DFT results

| crystal | functional | remark | threshold shift [V] | added thickness [Å] | energy per cation from its crystalline oxide [eV] |
|---|---|---|---|---|---|
| amorphous SiO2/HfO2 with an oxide layer of 50% Al and 50% Nb | r²SCAN | a learned potential made the glass | 0.032 | 2.68 | 0.207 |
| amorphous SiO2/predominantly crystalline HfO2 with an oxide layer of 75% holmium and 25% titanium | r²SCAN | a learned potential made the glass | -0.199 | 2.443 | -0.043 |